Calculated properties

According to r2SCAN+rVV10, BaSrMgSbAs in Cmc2₁ has an average net Bader charge per Ba atom of 1.24 e, an average net Bader charge per Sr atom of 1.43 e, an average net Bader charge per Mg atom of 1.52 e, an average net Bader charge per Sb atom of -2.02 e and an average net Bader charge per As atom of -2.17 e. According to DFT-r2SCAN, CaMgAu in I4/mmm has an enthalpy of formation of -0.65 eV per atom.